[r²SCAN] ZnTa3N [Cmcm, #63]: density of states N(E) averaged over approximately EF ± 0.2 eV = 0.349 states/eV per atom
[r²SCAN] Pt2VTa [P4/mmm, #123]: average atomic basin volume of tantalum from Bader analysis = 13.2 Å³, average atomic basin volume of vanadium from Bader analysis = 10.1 Å³, average atomic basin volume of platinum from Bader analysis = 18.7 Å³
[r²SCAN] (100)-oriented Hf2ScSi2 surface [P4/mbm, #127], 10.5 Å thick film: density of states N(E) averaged over approximately EF ± 0.2 eV = 0.940 states/eV per atom
[PBEsol] CuNi [C2, #5]: formation energy = 0.0 eV per atom
[r²SCAN] BeLiP [P4/nmm, #129], at 600 kelvin: lattice thermal conductivity along the a axis = 4.8 W m-1 K-1, κ_lat (b axis) = 4.8 W m-1 K-1, lattice thermal conductivity along the c axis = 2.4 W m-1 K-1
[r2SCAN+rVV10] Zn2PtPd3Ca4 [C2, #5]: cell volume per atom = 21 Å³ per atom
[r²SCAN] AlAcF6 [R-3m, #166]: energy above the convex hull = 0.0 meV atom⁻¹, cohesive energy = 5.77 eV per atom, ρ = 6.25 g cm⁻³, ΔEf with SOC = -4.220 eV per atom
[r²SCAN] ZnAg2SiO4 [Pc, #7]: electron effective mass at 2° from c* = 0.31 m_e, electron mass 2° off the a-axis = 0.36 m_e, electron mass parallel to the b-axis = 0.42 m_e
[r²SCAN] Zn8Cu4Hf [I4/mmm, #139]: ratio of absorption cross-section to particle volume for a small sphere suspended in water at wavelengths of 400 to 700 nm = 18 μm²/μm³, ratio of absorption cross-section to particle volume for a small sphere suspended in water at wavelengths of 700 to 1350 nm = 3.7 μm²/μm³
[r2SCAN+rVV10] PtMn2Se6 [C2/m, #12]: dE_g/dP = -179 meV/GPa, theoretical band gap volume deformation potential = 5.24 eV, theoretical logarithmic volume derivative of the minimum direct bandgap = 4.64 eV, slope of ln(magnetic moment) vs. ln(volume) = 0.33, K = 29.2 GPa
[HSE06] B7NP6 [R3, #146]: theoretical minimum direct band gap = 3.354 eV
[r2SCAN shifted to the HSE06 gap] LiBeN [P21/c]: zero-frequency electronic refractive index = 1.98, high-frequency dielectric constant ε∞ = 3.94, refractive index at 589 nm = 2.03, optical birefringence (λ → ∞) = 0.082, birefringence at 589 nm = 0.090, Abbe number = 29
[r2SCAN+rVV10] Ba5Sb2P [C2/c, #15]: formation energy = -1.2 eV per atom
[r²SCAN] Ga3Ti4 [P6/mmm, #191]: reflectance at 450 nm = 51 %, reflectance at 550 nm = 54 %, reflectance at 633 nm = 57 %, reflectance at 650 nm = 58 %
[r²SCAN] IrSi3P2 [P1, #1] (remark: signs depend on the cell's orientation): piezoelectric coefficient e11 = -0.11 C/m², piezoelectric coefficient e12 = -0.10 C/m², piezoelectric coefficient e13 = -0.01 C/m², piezoelectric coefficient e14 = 0.04 C/m², piezoelectric coefficient e15 = -0.02 C/m², piezoelectric coefficient e16 = -0.01 C/m²
[HSE06 + spin-orbit coupling] In4IrCa [Pmma, #51], p-type carriers: (S²σ/τ)_max at T = 300 K = 0.023 ×10¹⁰ W/(m K² s), (S²σ/τ)_max at T = 600 K = 0.069 ×10¹⁰ W/(m K² s), (S²σ/τ)_max at T = 900 K = 0.16 ×10¹⁰ W/(m K² s)
[r2SCAN+U shifted to the HSE06 gap] Co2Fe3VP6O24 [P1, #1]: theoretical absorption onset energy minus bandgap = 0.17 eV, photon energy hν at the 10 per micron onset of direct absorption = 2.60 eV, direct contribution to the absorption coefficient at 589 nm = 0.00 per μm, ideal solar cell efficiency for a 0.5 μm thick absorber with direct absorption only = 15.8 %
[r²SCAN] BeCdO2 [I-42d, #122] (remark: signs depend on the cell's orientation): ionic Pockels coefficient r63 = 1.14 pm/V, ionic Pockels coefficient r41 = 1.11 pm/V
[r²SCAN] NbTa2O7F [Cmmm, #65]: net magnetic moment μ = 0.0 Bohr magnetons per atom
[r²SCAN] Rh2RuTa3 [Imma, #74]: unscreened Drude ħω_p = 5.42 eV, minimum unscreened plasma energy over polarizations = 4.78 eV, position of the lowest plasmon resonance = 10.05 eV, fraction of incident sunlight absorbed by an opaque specimen = 37 %, daylight transmission at 10 nm thickness = 16 %, spectral width of the hyperbolic regime = 0.00 eV
[r²SCAN] Rb4U3O16As2 [P21/m, #11]: formation energy = -2.6 eV per atom
[r2SCAN+rVV10] Ta (110) in contact with HfSiO4 (100): interfacial separation = 1.82 angstrom
[r2SCAN+rVV10] BiLa2As3 [Imm2, #44]: principal component of the electric field gradient at the lanthanum site = 3.31 ×10²¹ V/m², La-site field-gradient asymmetry parameter = 0.20, La quadrupolar coupling magnitude = 16.5 MHz, position of the highest-frequency peak in the lanthanum NQR spectrum = 3.52 MHz, principal component of the electric field gradient at the bismuth site = 26.5 ×10²¹ V/m², Bi-site field-gradient asymmetry parameter = 0.34
[r²SCAN] SrB2S4 [R-3, #148]: mean Bader charge on strontium atoms = 1.62 e, mean Bader charge on boron atoms = 1.79 e, mean Bader charge on sulfur atoms = -1.30 e
[r²SCAN] Pb5Se4Te [R-3m]: a-axis length = 4.419 angstrom, unit cell dimension c = 54.09 angstrom, ρ = 8.059 g cm⁻³, mean NN distance = 3.110 angstrom, smallest first-neighbour distance of lead = 3.093 angstrom, longest Pb bond length in the first coordination shell = 3.233 angstrom
[PBEsol] TlRb2I3 [Immm, #71], -0.75% (001) biaxial strain: energy difference ΔE with respect to the unstrained lattice = 0.378 meV atom⁻¹, mean biaxial stress (tension positive) = -0.169 GPa
[PBEsol + spin-orbit coupling] Ba3BiO [Pm-3m]: electron-phonon coupling strength = 0.39, share of the total EPC constant due to the three lowest-frequency phonon branches = 15 %, superconducting transition temperature = 0.15 K, superconducting critical temperature Tc (anisotropic calculation) = 0.18 K, Tc^McMillan = 0.17 K, Tc^AD = 0.17 K
[r2SCAN+U] MnCr3P6Te2O24 [P1]: me* (12° from [10−1]) = 21 m_e
[r2SCAN+U] MgVO3 [Cmcm]: maximum phonon wavenumber = 1071 cm-1, highest zone-centre LO frequency = 1071 cm-1, DOS-weighted average phonon frequency ωav = 415 cm-1, first-moment Debye temperature = 797 K, widest phononic band gap = 232 cm-1, ZPE = 77.3 meV atom⁻¹
[HSE06] Be4LiP3 [Cmcm, #63]: net magnetic moment μ = 0.0 Bohr magnetons per atom
[LDA] D019 Ir3Mo: formation energy = -0.4 eV per atom
[r2SCAN+rVV10] ZrLa3Na3Te8 [R-3m, #166]: theoretical SOC-corrected minimum direct gap = 1.03 eV